Calculated properties

LaMg4Ga2 in P42/mnm was studied in r2SCAN meta-GGA (remark: elastically unstable), where its elastic stiffness C11 equals 50.8 GPa, its elastic stiffness C12 equals 60.6 GPa, its elastic stiffness C13 equals 37.3 GPa, its elastic stiffness C33 equals 93.6 GPa, its elastic stiffness C44 equals 40.0 GPa and its elastic stiffness C66 equals 30.5 GPa. hexagonal Sr5Ba in P-62m, no. 189 was studied in r2SCAN meta-GGA, where its elastic stiffness C11 equals 23.3 GPa, its elastic stiffness C12 equals 9.9 GPa, its elastic stiffness C13 equals 2.6 GPa, its elastic stiffness C33 equals 26.1 GPa and its elastic stiffness C44 equals 6.7 GPa. Within r2SCAN meta-GGA, tetragonal Co2HfY in P4/mmm, no. 123 is found to have an elastic stiffness C11 of 214 GPa, an elastic stiffness C12 of 60.5 GPa, an elastic stiffness C13 of 60.0 GPa, an elastic stiffness C33 of 214 GPa, an elastic stiffness C44 of 58.9 GPa and an elastic stiffness C66 of 64.8 GPa. monoclinic Zn4Pd2Mg3 in C2/m, no. 12 was studied in r2SCAN meta-GGA, where its elastic stiffness C46 equals 8.0 GPa.